Computed values

trigonal ZrSi3S8 [#164] was studied in r2SCAN+D3(BJ), where its formation energy equals -0.90 eV atom⁻¹.
Within r²SCAN, HfRh6Zn5 [Cmmm] is found to have a formation energy of -0.62 eV atom⁻¹.
Within r2SCAN+rVV10, monoclinic C8H15F6N2P [#11] is found to have a formation energy of -0.78 eV atom⁻¹.
Within GGA-PBEsol, In4AlNSb4 [R3m] is found to have a formation energy of 0.14 eV atom⁻¹.
tetragonal Be5Se2Te3 [#119] was studied in PBEsol+D3(BJ), where its formation energy equals -0.45 eV atom⁻¹.
Within r²SCAN, orthorhombic Na2YMoO4(PO4) [#73] is found to have a formation energy of -2.71 eV atom⁻¹.
orthorhombic Sr3Pt2Ga9 [#71] was studied in r²SCAN, where its formation energy equals -0.60 eV atom⁻¹.
Within GGA-PBEsol, trigonal Ca2H3Br [#164] is found to have a formation energy of -1.04 eV atom⁻¹.
Within HSE, tetragonal Co2Cu2Al [#139] (remark: doubtful) is found to have a formation energy of -0.12 eV atom⁻¹.
tetragonal W2RuAg [#123] was studied in HSE (remark: doubtful: it includes the strain energy of another functional's geometry), where its formation energy equals 0.52 eV atom⁻¹.
orthorhombic Y4Pd3Zn [#25] was studied in r²SCAN, where its formation energy equals -0.79 eV atom⁻¹.
Within vdW-DF-C09, monoclinic Ti5S4Se6 [#12] (C2/m site ordering, fraction of unlike pairs = 23%) (remark: doubtful: it includes the strain energy of another functional's geometry) is found to have a formation energy of -1.41 eV atom⁻¹.
monoclinic BaIn3Sn2 [#12] was studied in r²SCAN, where its formation energy equals -0.38 eV atom⁻¹.
Within r²SCAN, tetragonal AgYF4 [#123] is found to have a formation energy of -3.37 eV atom⁻¹.
Within r²SCAN, rhombohedral Sr3Pd8Bi [#160] is found to have a formation energy of -0.53 eV atom⁻¹.
orthorhombic SrRhNiBiSb [#28] ((2+2) SL) was studied in mBEEF (remark: doubtful: it includes the strain energy of another functional's geometry), where its formation energy equals -0.60 eV atom⁻¹.